formula & space group & method & E$_f$ [eV per atom] \\
\hline
K2BP2O8 & I-42d & r2SCAN & -2.3 \\